First-principles data

Crystal, Space group, Method, Result
La3Ge7, Cmmm, r2SCAN, energy above hull 141 meV/atom; cohesive energy 4.44 eV/atom; states at Fermi level 0.46 per eV per atom; unenhanced Sommerfeld coefficient 10.8 mJ/(mol K²); density 6.50 g/cm³
Ba2MgSbO6, R-3m, r2SCAN, energy above hull 108 meV/atom; cohesive energy 4.94 eV/atom; states at Fermi level 0.44 per eV per atom; unenhanced Sommerfeld coefficient 10.4 mJ/(mol K²); density 5.96 g/cm³; formation energy with spin-orbit coupling -2.398 eV/atom